First-principles data

HgIn$_{2}$PbCl$_{4}$ (C2/m) by r²SCAN → cell volume V 480.0 Å³, number of formula units Z 2
Ho2CoGe2 (C2/m) by GGA-PBE → cell volume V (Z = 4) 391.4 Å³
TiGe (Pnma) by DFT-LDA → cell volume V (8 atoms) 121.7 Å³, volume per atom 15.22 Å³
Mg2PbSeS2 (C2/m) by GGA-PBEsol → cell volume V 504.7 Å³, number of atoms in the cell 24
TiTa$_{3}$ (Cmmm) by GGA-PBEsol → cell volume V 139.1 Å³, number of atoms in the cell 8
Rb$_{2}$Eu(CO$_{3}$)$_{2}$ (R$\bar{3}$m) by r²SCAN → cell volume V (hexagonal axes, Z = 3) 520.1 Å³, volume per atom 15.76 Å³
BiIn$_{3}$S$_{6}$ (Pnma) by r²SCAN+rVV10 → cell volume V 908.8 Å³, number of atoms in the cell 40
Cd$_{3}$Zn$_{5}$S$_{4}$Se$_{4}$ (P3m1) by MACE-MPA-0 (machine-learned potential) → cell volume V 386.5 Å³, number of atoms in the cell 16, volume per atom 24.15 Å³
La$_{4}$AgO$_{7}$ (C2/m) by r²SCAN+rVV10 → cell volume V 373.7 Å³, number of formula units Z 2, volume per atom 15.57 Å³
Y$_{2}$RePt$_{3}$Si$_{4}$ (P$\bar{4}$m2) by MACE-MPA-0 (machine-learned potential) → cell volume V 172.7 Å³, number of atoms in the cell 10, volume per atom 17.27 Å³
V6PtAl (Pm-3) by HSE12s → cell volume V 106.7 Å³, number of formula units Z 1
BaCu$_{2}$SiSe$_{2}$Te$_{2}$ (C2) by PET-MAD-S 1.6 (machine-learned potential) → cell volume V (Z = 2) 438.4 Å³